We ran r²SCAN on BaPt2SnSb in P21/m and found that its Im ε_inter at ħω = 0.5 eV is 41, its Im ε_inter at ħω = 0.75 eV is 30, its Im ε_inter at ħω = 1 eV is 23, its Im ε_inter at ħω = 1.25 eV is 22, its Im ε_inter at ħω = 1.5 eV is 20 and its Im ε_inter at ħω = 2 eV is 11.